DFT results

compound  space group  functional  result
Gd2Sc2BI5  C2/m  hybrid DFT (HSE06)  calculated minimum direct band gap 0.41 eV; calculated band gap including spin-orbit coupling 0.29 eV
Nb3Be2  #127  DFT (r2SCAN)  shear modulus of elasticity 78.0 GPa; Young's modulus (Y) 203 GPa; Poisson's coefficient ν 0.30; mass per unit volume 6.92 g/cm3; K 170 GPa; universal elastic anisotropy index 0.06